{"compound": "Ta5Cr2", "space_group": "R-3m", "system": "+1.5% biaxial strain in the (0001) plane", "method": "r²SCAN", "lattice parameter a [Å]": 4.596, "c-axis length [Å]": 18.86, "density ρ [g/cm^3]": 14.56, "average nearest-neighbor distance [Å]": 2.606, "smallest first-neighbour distance of tantalum [Å]": 2.572, "longest Ta bond length in the first coordination shell [Å]": 3.221}
{"compound": "MgYRh2Ge2", "space_group": "P-3m1, no. 164", "method": "r²SCAN", "lattice parameter a [Å]": 4.249, "c-axis length [Å]": 6.692, "density ρ [g/cm^3]": 7.369, "average nearest-neighbor distance [Å]": 2.629}
{"compound": "Ca2GaGe", "space_group": "Amm2, no. 38", "method": "r²SCAN", "lattice parameter a [Å]": 4.134, "b-axis lattice constant [Å]": 4.442, "c-axis length [Å]": 11.04, "density ρ [g/cm^3]": 3.644, "average nearest-neighbor distance [Å]": 2.857}
{"compound": "RbSbTe2", "space_group": "R3m, no. 160", "method": "GGA-PBEsol", "lattice parameter a [Å]": 4.442, "c-axis length [Å]": 25.55, "density ρ [g/cm^3]": 5.277, "average nearest-neighbor distance [Å]": 3.209, "closest atom–atom distance [Å]": 3.073}
{"compound": "CuF", "space_group": "F-43m", "method": "r2SCAN0", "lattice parameter a [Å]": 4.796}
{"compound": "RaSr2Se3", "space_group": "P-3m1, no. 164", "method": "HSE", "lattice parameter a [Å]": 4.559, "c-axis length [Å]": 11.22, "density ρ [g/cm^3]": 5.248, "average nearest-neighbor distance [Å]": 3.200, "mean Sr–neighbor distance (6 nearest neighbors) [Å]": 3.171}
{"compound": "NbO", "space_group": "Pm-3m", "system": "W substituting for Nb, 16.7% W", "method": "r²SCAN", "lattice parameter a [Å]": 4.200, "⟨d⟩ from the doped site to its 4 NNs [Å]": 2.067, "relative variation of the volume per atom [%]": -1.273}
{"compound": "InAuSb2", "space_group": "Cmmm, no. 65", "method": "GGA-PBEsol", "lattice parameter a [Å]": 5.837, "b-axis lattice constant [Å]": 8.345, "c-axis length [Å]": 4.207, "density ρ [g/cm^3]": 8.999, "average nearest-neighbor distance [Å]": 2.788}
{"compound": "Cu2ZnSnSeTe3", "space_group": "Cm", "system": "+3% biaxial strain in the (001) plane", "method": "r²SCAN", "lattice parameter a [Å]": 8.744, "b-axis lattice constant [Å]": 8.786, "c-axis length [Å]": 7.252, "density ρ [g/cm^3]": 5.764, "average nearest-neighbor distance [Å]": 2.535, "smallest first-neighbour distance of selenium [Å]": 2.450}
{"compound": "Ru4Cu3Ag2", "space_group": "Imm2, no. 44", "system": "2 GPa", "method": "r²SCAN", "lattice parameter a [Å]": 3.848, "b-axis lattice constant [Å]": 8.055, "c-axis length [Å]": 7.891, "density ρ [g/cm^3]": 11.01, "average nearest-neighbor distance [Å]": 2.581, "smallest first-neighbour distance of silver [Å]": 2.560}
{"compound": "CsGeO6Cl", "space_group": "P312, no. 149", "system": "uniaxial strain ε = -0.8% along [11-20]", "method": "HSE", "lattice parameter a [Å]": 4.723, "c-axis length [Å]": 6.812, "density ρ [g/cm^3]": 4.277, "average nearest-neighbor distance [Å]": 1.834, "smallest first-neighbour distance of cesium [Å]": 3.012, "longest Cs bond length in the first coordination shell [Å]": 3.018}
{"compound": "Hf2SnC MAX phase", "space_group": "P63/mmc, no. 194", "method": "RPBE", "lattice parameter a [Å]": 3.359, "c-axis length [Å]": 14.656, "experiment": "a = 3.32, c = 14.39 Å (211 MAX phase)"}
{"compound": "bowieite (Rh2S3)", "system": "P_S (site 1 of 2), site fraction 1/24", "method": "r²SCAN", "lattice parameter a [Å]": 8.520, "b-axis lattice constant [Å]": 6.028, "c-axis length [Å]": 6.136, "⟨d⟩ from the doped site to its 4 NNs [Å]": 2.324, "relative variation of the volume per atom [%]": 0.020}
{"compound": "W4C3", "space_group": "I4/mmm, no. 139", "system": "Si_C (site 2 of 2), site fraction 1/15", "method": "r²SCAN", "lattice parameter a [Å]": 4.367, "c-axis length [Å]": 8.527, "⟨d⟩ from the doped site to its 6 NNs [Å]": 2.387, "relative variation of the volume per atom [%]": 2.897}
{"compound": "Zr2MnCu", "space_group": "P4/mmm", "method": "r²SCAN", "lattice parameter a [Å]": 3.224, "c-axis length [Å]": 6.421, "density ρ [g/cm^3]": 7.489, "average nearest-neighbor distance [Å]": 2.767, "closest atom–atom distance [Å]": 2.746}
{"compound": "TaB2", "space_group": "P-3m1", "system": "Lu substituting for Ta, 1 in 18", "method": "r²SCAN", "lattice parameter a [Å]": 3.093, "c-axis length [Å]": 3.325, "⟨d⟩ from the doped site to its 12 NNs [Å]": 2.458, "relative variation of the volume per atom [%]": 0.730}